Calculated properties

r2SCAN run on Sr2Cu2Ga (space group C2/c) finished: Cu NQCC (absolute value) = 30.0 MHz, Cu NQR frequency ν_NQR (highest line) = 15.2 MHz, EFG tensor eigenvalue Vzz for Ga = -2.90 ×10²¹ V/m², asymmetry parameter η of the Ga EFG tensor = 0.31, Ga NQCC (absolute value) = 12.0 MHz, Ga NQR frequency ν_NQR (highest line) = 6.09 MHz